Simulation summary

MACE-MPA-0 (machine-learned potential) gives PdPtRhSc in Pmmm a volume of the conventional unit cell (Z = 1) of 63.80 Å³ and a volume per atom of 15.95 Å³.
PET-OMat-S (machine-learned potential) predicts that Sb2TiAlO6 in Pmm2 has a volume of the conventional unit cell (Z = 1) of 127.0 Å³ and a volume per atom of 12.70 Å³.
PBEsol+D3(BJ) predicts that CdLu2S4 in Fd-3m has a volume of the conventional unit cell (Z = 8) of 1286 Å³ and a volume per atom of 22.97 Å³.
r2SCAN gives BaIO6Tl in P312 a volume of the conventional unit cell (9 atoms) of 150.8 Å³ and a volume per atom of 16.76 Å³.